Calculated properties

Formula & Symmetry & System & Functional & Remark & Result \\
\hline
Bi₆CaO₂₀V₄ & P1̄, No. 2 & Ca-on-Bi antisite (Ca_Bi), 2i, frac. coords. 0.42 0.79 0.07, growth conditions minimizing the defect's E_form & r2SCAN with HSE06 band edges & further charges may be stable & formation energy with Fermi level at valence band top (charge +1) 1.81 eV; formation energy with Fermi level at valence band top (charge -1) 2.44 eV \\
Al₁₂GaZn₆ & R3̄, No. 148 & - & r²SCAN & - & bulk modulus 88 GPa \\
H₄O₉P₂V & P4/ncc, No. 130 & - & r2SCAN+U & - & bulk modulus 49 GPa \\
Mg₅N₄Zn & Pmmn, No. 59 & interstitial Br atom (Brᵢ) & r2SCAN, against HSE06's band edges & - & defect's donor level, below the conduction-band bottom 0.85 eV; defect's deepest level, from the nearer band edge 0.85 eV \\
AlB₂FeO₆ & R3̄, No. 148 & start: r²SCAN & G0W0@r2SCAN & - & band gap by G0W0 from r2SCAN 4.07 eV; least direct gap within one spin by G0W0 from r2SCAN 4.07 eV; splitting of the conduction edge between the spins by G0W0 from r2SCAN 0.00 eV; splitting of the valence edge between the spins by G0W0 from r2SCAN 0.00 eV \\
HfNi₅P & P4/mmm, No. 123 & - & r²SCAN & - & field gradient Vzz (Hf) 1.83 ×10²¹ V/m²; field gradient's asymmetry (Hf) 0.00; quadrupole coupling size (Hf) 149 MHz; highest NQR line (Hf) 32.0 MHz; field gradient Vzz (P) 3.51 ×10²¹ V/m²; field gradient's asymmetry (P) 0.00 \\
Ag₂Bi₄Mg₂Sr₃ & P3̄m1, No. 164 & -1.2% (0001) biaxial strain & vdW-DF2 & - & energy relative to the unstrained cell 2.785 meV/atom; mean in-plane stress, positive in tension -1.077 GPa \\
Sn₃Ti₅Zr & P6₃/mcm, No. 193 & - & r²SCAN & - & largest spin moment within a sphere 0.71 μB \\
Cu₅Pd₃ & Cmmm, No. 65 & - & r²SCAN & - & bulk modulus 170 GPa \\
N₅Na₃Si₃ & P1̄, No. 2 & - & r2SCAN, quasi-harmonic to first order & - & mean linear thermal expansion at 300 K by r2SCAN 7.1 10⁻⁶/K; mean linear thermal expansion from 300 to 1000 K by r2SCAN 8.9 10⁻⁶/K; mean Grüneisen parameter at 300 K by r2SCAN 1.01; thermal pressure coefficient at 300 K by r2SCAN 2.33 MPa/K \\
As₄Hf₂Ni₂Pd₂Ti & Pm, No. 6 & - & r²SCAN & - & calculated band gap with spin-orbit coupling 0.00 eV \\
chromium nitride & P6₃/mmc, No. 194 & - & HSE06 & - & calculated least direct gap 2.46 eV \\
AtCl₂Li₃ & Imm2, No. 44 & - & r²SCAN & - & volume 24.9 Å³ per atom \\
Ti8CuAg3 & P4/mmm & - & r²SCAN & - & mean Bader charge (Cu) -1.20 e; mean Bader charge (Ag) -1.00 e \\
NbRh3 & Pm-3m & -1% biaxial strain in the (111) plane & HSE06 & - & lowest optical phonon at the zone centre (negative if imaginary) 147.3 cm⁻¹ \\
ZrScTi2V2Ru2 & P-4m2 & - & HSE06 & - & calculated band gap 0.00 eV \\
AlAu₆Ga & I4/mmm, No. 139 & - & HSE06 & - & calculated band gap 0.00 eV \\
MnCr2Se6 & C2/m & at 300 K & r2SCAN+rVV10 & metallic, and in good metals electrons carry most of the heat; the lattice part leaves out scattering by electrons, so may be too high & lattice thermal conductivity within one 100 nm grain (a) 2.2 W/(m K); lattice thermal conductivity within one 100 nm grain (b) 7.0 W/(m K); lattice thermal conductivity within one 100 nm grain (c) 3.3 W/(m K) \\
Ta3Ir6Cu2Au & Immm & - & HSE06 & - & formation energy -0.51 eV per atom \\
K3TaTe2S2 & Fmm2 & - & r2SCAN+rVV10 & - & energy above hull 31 meV/atom; cohesive energy 3.99 eV/atom; density 3.78 g/cm³; formation energy with spin-orbit coupling -1.200 eV/atom \\
BrGeLaZn & R3̄m, No. 166 & - & r2SCAN+rVV10 & - & electrons per atom (filled shells, Ge 4s) 1.5; band centre from the valence band top (filled shells, Ge 4s) -8.09 eV; electrons per atom (filled shells, Ge 4p) 3.6; band centre from the valence band top (filled shells, Ge 4p) -1.87 eV; electrons per atom (filled shells, Br 4p) 5.3; band centre from the valence band top (filled shells, Br 4p) -4.23 eV \\
La₂NiO₆V & R3̄, No. 148 & - & MS-B86bl & not the ground state & magnetic moment 0.30 μB per atom \\
GeK₂Se₃ & P1̄, No. 2 & - & DD-RSH-CAM with spin-orbit coupling & - & calculated excess of the least direct gap over the band gap by DD-RSH-CAM 0.13 eV \\
Al₄CoPr & Pmma, No. 51 & - & r²SCAN & - & reflectance (450 nm) 52 %; reflectance (550 nm) 53 %; reflectance (633 nm) 55 %; reflectance (650 nm) 56 % \\